DFT results

1. NiKP2O7 (P21/c, monoclinic): DFT-r2SCAN volume of the conventional unit cell (Z = 4) 552.6 Å³
2. 4H-ZnS (P63mc, hexagonal): SevenNet-l3i5 (machine-learned potential) volume of the conventional unit cell (8 atoms) 162.0 Å³
3. ZrPd6Pt2 (P42/mnm): DFT-r2SCAN volume of the conventional unit cell (Z = 2) 279.0 Å³
4. CoMnTi6 (Fmmm, orthorhombic): DFT-PBEsol volume of the conventional unit cell 463.5 Å³, number of formula units Z 4, volume per atom 14.49 Å³
5. Ni4CaSr3O8 (Pm, monoclinic): DFT-PBEsol (remark: doubtful) volume of the conventional unit cell 191.9 Å³, number of formula units Z 1
6. Li2KSb (Pmmn, orthorhombic): DFT-HSE06 volume of the conventional unit cell (Z = 2) 220.1 Å³
7. ZnNd4Te3 (Cmmm, orthorhombic): r2SCAN+rVV10 volume of the conventional unit cell (Z = 2) 492.8 Å³
8. Si clathrate IV: DFT-r2SCAN volume of the conventional unit cell 928.0 Å³, number of atoms in the cell 40
9. HgPbAg2SeS3 (Cm, monoclinic): r2SCAN+rVV10 volume of the conventional unit cell 412.6 Å³, number of formula units Z 2
10. bcc Co: OFR2 volume of the conventional unit cell 21.42 Å³, number of atoms in the cell 2, volume per atom 10.71 Å³
11. Al4Au3RhY2 (P-4m2, tetragonal): DFT-r2SCAN volume of the conventional unit cell (10 atoms) 188.8 Å³
12. Al5CoWTi3 (P4mm, tetragonal): DFT-r2SCAN volume of the conventional unit cell (10 atoms) 148.7 Å³, volume per atom 14.87 Å³
13. ZnSc4Ga2GeS12 (P21): DFT-r2SCAN volume of the conventional unit cell (Z = 2) 922.0 Å³, volume per atom 23.05 Å³
14. Sn2In3GeSb3 (R3, rhombohedral): DFT-PBEsol volume of the conventional unit cell (hexagonal axes, 27 atoms) 734.7 Å³, volume per atom 27.21 Å³
15. Bi2RbNaO4 (C2, monoclinic): DFT-PBEsol volume of the conventional unit cell 314.4 Å³, number of formula units Z 2
16. CdSnO2 (Cmc21, orthorhombic): rev-vdW-DF2 volume of the conventional unit cell (Z = 4) 245.0 Å³, volume per atom 15.31 Å³